{"compound": "PtCuBe4", "space_group": "R3m", "method": "GGA-PBEsol", "electron-phonon-coupling-weighted log-average phonon energy [meV]": 26.7, "clean-limit London penetration depth [nm]": 43, "coherence length ξ of the defect-free superconductor [nm]": 110, "superconducting gap variation over the Fermi surface [%]": 44, "λ⟨ω²⟩ [meV²]": 927}
{"compound": "HgSrBa", "space_group": "#107", "method": "GGA-PBEsol", "electron-phonon-coupling-weighted log-average phonon energy [meV]": 6.4, "λ⟨ω²⟩ [meV²]": 20}